Calculated properties

WMoGe2Si2 (space group Amm2) by DFT (r2SCAN) → unit cell volume 170.5 Å³, number of atoms in the cell 12
BaSrHf2O6 (space group Fm-3m) by DFT (PBE) → unit cell volume 586.7 Å³, number of formula units Z 4, volume per atom 14.67 Å³
HfSn2Se6 (space group P-3m1) by vdW-DF3-opt2 → unit cell volume 232.3 Å³, number of formula units Z 1
LiPaO3 (space group R-3c) by DFT (r2SCAN) → unit cell volume (hexagonal axes, 30 atoms) 396.6 Å³
HgIn4Sb4S (space group R3m) by PET-OMat-S (machine-learned potential) → unit cell volume (hexagonal axes, 30 atoms) 1047 Å³, volume per atom 34.89 Å³
InAlN2 (space group P3m1) by PET-OMat-S (machine-learned potential) → unit cell volume 52.99 Å³, number of formula units Z 1
Mg2Zn5Se2Te5 (space group R3m) by SevenNet-0 (machine-learned potential) → unit cell volume (hexagonal axes) 1215 Å³, number of formula units Z 3
ZnSiN2 (space group R3m) by SevenNet-l3i5 (machine-learned potential) → unit cell volume (hexagonal axes, Z = 3) 128.6 Å³
ZrTa2C (space group Cmmm) by PET-OMat-S (machine-learned potential) → unit cell volume 131.4 Å³, number of atoms in the cell 8
MnRhCoSi (space group F-43m) by DFT (r2SCAN) → unit cell volume (16 atoms) 194.7 Å³
strontium hexafluorogermanate (SrGeF6) (space group Fm-3m) by DFT (PBEsol) → unit cell volume (Z = 4) 593.3 Å³
magnesium selenide (MgSe) (space group P6_3/mmc) by DFT (r2SCAN) → unit cell volume (4 atoms) 98.32 Å³
Cs2FBr (space group R-3m) by DFT (PBEsol) → unit cell volume (hexagonal axes) 419.5 Å³, number of formula units Z 3
magnesium titanate perovskite (space group Pnma) by SG4 → unit cell volume 195.7 Å³, number of formula units Z 4
Al3PSb2 (space group P3m1) by DFT (r2SCAN) → unit cell volume (12 atoms) 315.8 Å³, volume per atom 26.32 Å³
V3Bi2 (space group R-3m) by DFT (PBEsol) → unit cell volume (hexagonal axes) 556.4 Å³, number of atoms in the cell 30